According to HSE06, an O vacancy in amorphous ZnSnO3 (mean over sites) (remark: this method missed its lab check; a learned potential made the glass; only 2 of 6 sites gave a value) has a vertical charge transition level above the VBM, charge -2 to -1 of 1.96 eV and an EC − Et, vertical transition -2 → -1 of 0.57 eV.
At the r²SCAN+rVV10 level, LaTeCl (Pnma) shows a normalized first moment of the occupied Te 5p projected density of states about the VBM of -1.54 eV, a Cl 3p PDOS per atom integrated over occupied states of 5.4 and a normalized first moment of the occupied Cl 3p projected density of states about the VBM of -4.46 eV.
According to PET-OMat-S (machine-learned potential), molybdenum mononitride (P63/mmc) has a softest optical mode frequency at q = 0 (negative if unstable) of 108.9 1/cm.
At the r2SCAN level, Rh2MoGa (P4/mmm) shows a single-crystal elastic constant C11 of 458 GPa, a single-crystal elastic constant C12 of 112 GPa, a single-crystal elastic constant C13 of 196 GPa, a single-crystal elastic constant C33 of 345 GPa, a single-crystal elastic constant C44 of 151 GPa and a single-crystal elastic constant C66 of 101 GPa.
According to r2SCAN, MgAu6Zn12 (R-3) has a ρ × λ (worst axis) of 16.4 ×10⁻¹⁶ Ω m².
According to r²SCAN+U, Li4MnPdO6 (C2) has a Mn 3d PDOS per atom integrated over occupied states of 4.8, a normalized first moment of the occupied Mn 3d projected density of states about the VBM of -3.92 eV, a Pd 4d PDOS per atom integrated over occupied states of 7.9, a normalized first moment of the occupied Pd 4d projected density of states about the VBM of -3.72 eV, an O 2p PDOS per atom integrated over occupied states of 5.1 and a normalized first moment of the occupied O 2p projected density of states about the VBM of -2.72 eV.
At the r2SCAN level, Ca2RuH6 (Fm-3m) shows a formation energy from the elements of -0.71 eV/atom.
At the r²SCAN+rVV10 level, Gd2H2ICl3 (P3m1) shows a paramagnetic Curie–Weiss temperature of -19 K.
According to r2SCAN, DyMgAg (P-62m) has a N(EF) of 0.75 per eV per atom.
According to r2SCAN, Cu2PO4 (P-1) (at 300 K) has a median heat-carrier speed in the least thermally conductive direction of 0.98 km/s.
According to r2SCAN, SrHfCu10 (Pmmm) has a L* of 81, a CIELAB a* of 2, a CIE b* of 6 and a C* of 6.
According to r2SCAN, SrCd2O3 (Immm) has a softest optical mode frequency at q = 0 (negative if unstable) of -125.7 1/cm.